{"compound": "Y5Ag2In4", "space_group": "Pbam, no. 55", "method": "r²SCAN", "N_4d(EF) of Y in states/(eV·Y atom)": 0.92, "N_4d(EF) of Ag in states/(eV·Ag atom)": 0.066, "N_5s(EF) of In in states/(eV·In atom)": 0.028, "N_5p(EF) of In in states/(eV·In atom)": 0.32}
{"compound": "MgB2S4O16", "space_group": "C2/c, no. 15", "system": "(11-1) surface plane, O termination above O, O, S and MgO", "method": "r²SCAN", "outward displacement of the outermost O atoms relative to the slab centre [Å]": 1.08}
{"compound": "3R-MoSe2", "space_group": "R3m", "system": "Mo on Se's site, site 3a at 0 0 0.42, in the growth that favours it most", "method": "r2SCAN+rVV10 with HSE06 band edges", "defect formation energy at mid-gap [eV]": 3.56}
{"compound": "ordered Ta0.5Nb0.5Pt7", "space_group": "P4/mmm, no. 123", "method": "r²SCAN", "reflectance at 450 nm [%]": 62, "reflectance at 550 nm [%]": 67, "reflectance at 633 nm [%]": 69, "reflectance at 650 nm [%]": 69}
{"compound": "Sc4ZrPd", "space_group": "P4/mmm, no. 123", "method": "r²SCAN", "absorption cross section per unit volume of a small sphere in water from 400 to 700 nm [μm²/μm³]": 23, "absorption cross section per unit volume of a small sphere in water from 700 to 1350 nm [μm²/μm³]": 6.1}
{"compound": "Gd5CoSb2", "space_group": "Pnma, no. 62", "method": "r2SCAN+rVV10", "Vzz(Co) [×10²¹ V/m²]": 5.36, "EFG asymmetry (Co)": 0.50, "Co NQCC (absolute value) [MHz]": 54.4, "highest nuclear quadrupole resonance frequency of cobalt [MHz]": 11.4, "Vzz(Sb) [×10²¹ V/m²]": 4.07, "EFG asymmetry (Sb)": 0.95}
{"compound": "BaSrCdAs2", "space_group": "Cmc21", "method": "r2SCAN+rVV10", "Vzz(Ba) [×10²¹ V/m²]": 7.51, "EFG asymmetry (Ba)": 0.44, "Ba NQCC (absolute value) [MHz]": 42.9, "highest nuclear quadrupole resonance frequency of barium [MHz]": 22.1, "Vzz(Sr) [×10²¹ V/m²]": 2.96, "EFG asymmetry (Sr)": 0.21}
{"compound": "C9H8O4S", "space_group": "P-1, no. 2", "system": "V_O, 2i site at (0.24, 0.61, 0.89)", "method": "DD-RSH-CAM", "acceptor ionization energy (0/-) [eV]": 4.19, "(0/-) CTL below the CBM [eV]": 0.73}
{"compound": "ordered PbZr0.75Ti0.25O3", "space_group": "P1, no. 1", "system": "hole transport", "method": "r2SCAN + SOC", "Seebeck coefficient S at T = 600 K and doping concentration 1e+18 cm⁻³ [uV/K]": 664, "Seebeck coefficient S at T = 600 K and doping concentration 1e+19 cm⁻³ [uV/K]": 466, "Seebeck coefficient S at T = 600 K and doping concentration 1e+20 cm⁻³ [uV/K]": 272, "Seebeck coefficient S at T = 600 K and doping concentration 1e+21 cm⁻³ [uV/K]": 90}
{"compound": "C6H7NO2", "space_group": "P-1", "method": "r2SCAN+rVV10", "occupation n_2p per C atom": 2.7, "C 2p-band center vs. VBM (occupied states) [eV]": -4.67, "occupation n_1s per H atom": 0.6, "H 1s-band center vs. VBM (occupied states) [eV]": -5.63, "occupation n_2p per O atom": 4.8, "O 2p-band center vs. VBM (occupied states) [eV]": -3.24}
{"compound": "Sc impurity in Ir at T = 750 K", "method": "r²SCAN", "ΔG_seg (bulk → GB) [eV]": -0.555, "segregation energy at the most favorable site [eV]": -0.839, "excess volume per solute atom [Å³]": 3.043}
{"compound": "P6422 TaSi2 (10-10)/P-1 Te3SeO8 (001) junction", "method": "r2SCAN+rVV10", "remark": "this method failed a lab check: work of separation", "work per unit area to separate the interface into two free surfaces [J m⁻²]": 2.40}
{"compound": "Li3Sb4O12", "space_group": "P-1, no. 2", "method": "r2SCAN+rVV10", "density ρ [g/cm³]": 5.22, "energy relative to competing phases [meV atom⁻¹]": 132, "cohesive energy [eV per atom]": 4.31}
{"compound": "ordered PbS0.6Se0.4", "space_group": "R-3m, no. 166", "system": "uniaxial [0001] strain of -3%", "method": "SevenNet-l3i5 (machine-learned potential)", "lowest ω_opt(Γ) (< 0 if imaginary) [cm^-1]": 17.73}
{"compound": "C6Al2Cl10N2S4", "space_group": "P-1, no. 2", "system": "uniaxial [001] strain of -1%", "method": "LDA", "remark": "doubtful", "hole effective mass (harmonic mean over directions) [m0]": 2.458}
{"compound": "Sr2CuGa", "space_group": "P21/m, no. 11", "method": "r²SCAN", "absorption cross section per unit volume of a small sphere in water from 400 to 700 nm [μm²/μm³]": 29, "absorption cross section per unit volume of a small sphere in water from 700 to 1350 nm [μm²/μm³]": 7.1}
{"compound": "V14CrIr", "space_group": "Cmmm, no. 65", "method": "r²SCAN", "minimum vanadium–chromium bond distance d_min [Å]": 2.55, "shortest V–V distance [Å]": 2.55, "minimum vanadium–iridium bond distance d_min [Å]": 2.58}
{"compound": "LiRa2ReO6", "space_group": "Fm-3m, no. 225", "method": "HSE06", "theoretical electronic band gap [eV]": 3.32}
{"compound": "MgSe2O5 (magnesium diselenite)", "space_group": "Pbcn, no. 60", "system": "(001) surface plane, Se termination above O, from the bulk band edges", "method": "HSE06", "surface electron affinity (EA) [eV]": 2.05}
{"compound": "RhSbSe3", "space_group": "Pnma, no. 62", "method": "r²SCAN", "electron DOS effective mass [m0]": 1.4, "effective DOS Nc (T = 300 K) [cm^-3]": 4.3e+19, "energy offset of the second conduction band from the first [eV]": 0.00, "mh* [m0]": 0.65, "hole DOS effective mass [m0]": 0.81, "Nv at 300 K [cm^-3]": 1.8e+19}
{"compound": "CsK4AgP2", "space_group": "P63/mmc, no. 194", "method": "r2SCAN+rVV10", "electron DOS effective mass [m0]": 0.28, "effective DOS Nc (T = 300 K) [cm^-3]": 3.7e+18, "energy offset of the second conduction band from the first [eV]": 0.77, "mh* [m0]": 6.8, "hole DOS effective mass [m0]": 15, "Nv at 300 K [cm^-3]": 1.4e+21}
{"compound": "Sr2Ag3Sn", "space_group": "Cm, no. 8", "method": "r²SCAN", "real part of the dielectric constant at a wavelength of 633 nm": -0.26, "ε″(633 nm)": 20}
{"compound": "ordered TiIn0.75Al0.25", "space_group": "P4/mmm, no. 123", "method": "r²SCAN", "occupation n_3p per Al atom": 2.4, "band center ε_3p − EF of occupied Al states [eV]": -2.87}
{"compound": "PtGeO4", "space_group": "C2/m, no. 12", "system": "hole transport", "method": "HSE06 + SOC", "Seebeck coefficient S at T = 600 K and doping concentration 1e+18 cm⁻³ [uV/K]": 803, "Seebeck coefficient S at T = 600 K and doping concentration 1e+19 cm⁻³ [uV/K]": 605, "Seebeck coefficient S at T = 600 K and doping concentration 1e+20 cm⁻³ [uV/K]": 408, "Seebeck coefficient S at T = 600 K and doping concentration 1e+21 cm⁻³ [uV/K]": 217}
{"compound": "Li2HgSiTe4", "space_group": "I-42m, no. 121", "method": "strained cells' stresses (r2SCAN)", "longitudinal modulus used as AMSET input [GPa]": 46}
{"compound": "TlZnInI2Br4", "space_group": "C2, no. 5", "method": "r²SCAN", "mean Zn-site bond distance (CN = 6) [Å]": 2.707}
{"compound": "LaIrSn3", "space_group": "Pmn21, no. 31", "method": "r²SCAN", "reflectance at 450 nm [%]": 50, "reflectance at 550 nm [%]": 50, "reflectance at 633 nm [%]": 50, "reflectance at 650 nm [%]": 51}
{"compound": "W3MoSe6S2", "space_group": "P3m1", "method": "r2SCAN and r2SCAN+rVV10", "highest linear electro-optical (Pockels) coefficient [pm/V]": 0.24, "maximum n³r [pm/V]": 13.2, "highest n³r normalized by the relative permittivity in the field direction [pm/V]": 0.92}
{"compound": "ordered Ta0.5Nb0.5SiC2", "space_group": "P3m1, no. 156", "system": "(10-10) plane strained biaxially by -1.5%", "method": "LDA", "DOS within ~0.2 eV of EF [states/eV per atom]": 0.352, "E_strained − E_unstrained [meV atom⁻¹]": 7.423, "half-trace of the in-plane stress tensor (compression negative) [GPa]": -6.951}
{"compound": "Bi2Si2O7", "space_group": "Fd-3m, no. 227", "method": "MACE-MPA-0 (machine-learned potential)", "E_form [eV per atom]": -2.02}
{"compound": "ordered Zr2Ga0.5Al0.5C", "space_group": "P-6m2, no. 187", "method": "r²SCAN", "E_form [eV per atom]": -0.79}
{"compound": "CsZn2MnI8", "space_group": "R-3, no. 148", "method": "r2SCAN+U+rVV10", "occupation n_5p per Cs atom": 6.0, "band center ε_5p − EF of occupied Cs states [eV]": -7.49, "occupation n_3d per Zn atom": 10, "band center ε_3d − EF of occupied Zn states [eV]": -6.30, "occupation n_3d per Mn atom": 5.3, "band center ε_3d − EF of occupied Mn states [eV]": -3.93}